First-principles data

| Formula | Symmetry | Case | experiment | Method | Remark | Result |
|---|---|---|---|---|---|---|
| CsTlTe | C2/m | - | - | r2SCAN + SOC | - | energy separation of the spin-split valence bands 0.00 meV; linear spin-splitting coefficient for holes 0.00 eV Å; conduction band spin-splitting energy 0.00 meV; spin-splitting strength α in the conduction band 0.00 eV Å |
| BAl2N2As | P3m1 | - | - | r2SCAN | - | density ρ 3.979 g/cm^3; mean nearest-neighbour distance 1.827 angstrom; lattice parameter along the a axis 3.201 angstrom; cell parameter along the c axis 15.78 angstrom; mean distance between the B site and its first-shell neighbors 1.598 angstrom |
| Co5Ti4Y | P4/mmm | - | - | r2SCAN | - | heat of formation -0.32 eV per atom |
| Co2NiMgO6 | P-1 | - | - | r2SCAN+U | - | bulk modulus K 109 GPa |
| PtNi3Tl2Se6 | P-3m1 | - | - | r2SCAN | - | ΔE_hull 11 meV per atom; atomization energy per atom 3.68 eV per atom; density ρ 7.72 g/cm^3; formation enthalpy with spin-orbit coupling -0.408 eV per atom |
| tetragonal AlGaAs2 (112) [zincblende (110)] on tetragonal ZnSnP2 (110), fit 3 | - | - | - | r2SCAN+rVV10 | not checked against measurements | Ev(AlGaAs2) - Ev(ZnSnP2) 0.03 eV; Ec(AlGaAs2) - Ec(ZnSnP2) 0.12 eV |
| La(CO3)F (lanthanum fluorocarbonate) | P-62m | hole transport | - | r2SCAN + SOC | - | Seebeck coefficient (1e+18 cm⁻³ doping, 600 K) 830 μV/K; Seebeck coefficient (1e+19 cm⁻³ doping, 600 K) 632 μV/K; Seebeck coefficient (1e+20 cm⁻³ doping, 600 K) 434 μV/K; Seebeck coefficient (1e+21 cm⁻³ doping, 600 K) 234 μV/K |
| CdMoTeO6 (cadmium telluromolybdate) | P-421m | - | - | r2SCAN and r2SCAN+rVV10 | - | maximum polar-mode LO frequency ωLO 974 cm^-1 |
| Cu3OF5 | P-1 | - | - | r2SCAN | - | Vzz(O) -16.4 ×10²¹ V/m²; asymmetry parameter η of the O EFG tensor 0.26; O quadrupolar coupling constant CQ (absolute value) 10.2 MHz; highest-frequency O NQR line 3.01 MHz |
| Cd3Mg5 | Cmmm | - | - | r2SCAN | - | density of states within about 0.2 eV of the Fermi energy 0.336 states/eV per atom |
| Magnéli phase W10O29 | - | - | - | r2SCAN+U | the magnetic order is undecided | magnetic moment per atom 0.01 μ_B/atom |
| ZrCaI6 | C2/c | - | - | r2SCAN+rVV10 | - | ΔE_hull 5 meV per atom; atomization energy per atom 3.47 eV per atom; density ρ 4.52 g/cm^3; formation enthalpy with spin-orbit coupling -1.334 eV per atom |
| MgBiLiO4 | P4122 | - | - | r2SCAN+rVV10 | - | cell volume per atom 11.9 Å3/atom |
| SrMg4Sn3 | P4/mmm | - | - | r2SCAN | - | theoretical energy gap including spin-orbit interaction 0.00 eV |
| Sr5Br8Cl2 | P4/n | at 300 K | - | r2SCAN+rVV10 | - | κ_lat 0.85 W m-1 K-1; isotopically pure lattice thermal conductivity 0.86 W m-1 K-1; κL at 100 nm grain size 0.75 W m-1 K-1; phononic thermal diffusivity 0.64 mm²/s; CV 1.33 MJ/(m³ K); specific-heat-weighted anharmonic phonon linewidth in percent of frequency 3.5 |
| β-nickel oxalate | - | - | - | the spin-polarised Bethe-Salpeter equation (on G0W0's levels from HSE06) | - | Edd (lowest exciton, BSE) 0.45 eV |
| Zn2Ag2MgSr | P-3m1 | - | - | r2SCAN | - | C11 108 GPa; C12 49.6 GPa; C13 28.6 GPa; C33 70.5 GPa; C44 17.0 GPa; C14 3.0 GPa |
| VMg2I6 | P-31m | - | - | HSE06 | - | theoretical monolayer band gap 4.10 eV |
| PaLa2Rb2S6 | C2/m | - | - | r2SCAN+rVV10 shifted to the HSE06 gap | - | theoretical absorption edge offset above Eg 0.02 eV; direct absorption edge (α = 10 μm⁻¹) 2.16 eV; α_dir(589 nm) 4.1 per μm; ideal solar conversion efficiency of a 0.5 micron thick PV cell without phonon-assisted absorption 17.4 % |
| NbBa3As4 | Pnma | - | - | r2SCAN+rVV10 | - | electronic DOS at the Fermi energy 0.13 per eV per atom |
| Os2Re2ZrY | C2/m | (110) surface plane | - | r2SCAN | - | surface energy 2.48 J/m2 |
| V2TiSrO8 | P-3 | on the lattice of SrGeV2O8 | - | HSE06+BSE | - | EB of the lowest-lying direct exciton 1.037 eV; energy of the first bright exciton 3.432 eV; RI at 589 nm (incl. excitons) 2.313 |
| CdTlLiTe2 | C2/m | - | - | r2SCAN+rVV10 | - | conduction-band effective mass along b 0.17 mₑ; effective mass of conduction electrons along a direction inclined 7° to the reciprocal lattice vector a* 0.52 mₑ; electron effective mass me* at 7° from c 1.1 mₑ |
| Pd7Te3 | C2/m | - | - | r2SCAN | - | ratio of absorption cross-section to particle volume for a small sphere suspended in water at wavelengths of 400 to 700 nm 19 μm²/μm³; ratio of absorption cross-section to particle volume for a small sphere suspended in water at wavelengths of 700 to 1350 nm 5.0 μm²/μm³ |
| SnInMo | Fddd | - | - | r2SCAN | - | heat of formation 0.08 eV per atom |
| AlTaNi2 | P4/mmm | - | AlTaNi2 (Heusler, Fm-3m): Debye temperature 299 K | PET-OMat-S (machine-learned potential) | - | elastic tensor component C44 119.8 GPa; Poisson's ratio from the Hill-averaged bulk and shear moduli 0.316; longitudinal wave velocity of the polycrystalline aggregate 5.229 km/s; aggregate shear-wave velocity VS 2.715 km/s; θD from the mean sound velocity 383.5 K |
| VInCuO5 | P21/c | - | - | r2SCAN shifted to the HSE06 gap | - | static refractive index n(0) 2.04; electronic dielectric constant 4.16; n at 589 nm 2.09; optical birefringence (λ → ∞) 0.040; birefringence Δn at 589 nm 0.041; Abbe number 26 |
| Ni3IrGe2 | Pmc21 | aluminum substitutional on germanium (next to 4 Ir and 5 Ni), 1 in 8 | - | HISS | - | density of states within about 0.4 eV of the Fermi energy 0.243 states/eV per atom |
| orthorhombic Ag2SO4 (011) deposited on cubic Ag3PO4 (110) | - | - | - | r2SCAN+rVV10 | - | work per unit area to separate the interface into two free surfaces 0.800 J/m2; minimum distance across the interface d_min 2.18 angstrom; dipole potential step across the interface -0.301 eV |
| Ag7Po6 | Pmm2 | - | - | r2SCAN | - | cell volume per atom 28.0 Å3/atom |
| IrSbP | P21/c | phosphorus vacancy | - | r2SCAN with HSE06 band edges | further charges may be stable | number of unpaired electrons (q = 0) 1; number of unpaired electrons (q = -1) 0.00 |
| LaPb6O7Br | Cmcm | - | - | r2SCAN+rVV10 | - | specific heat cv at 298 K 0.211 J g⁻¹ K⁻¹ |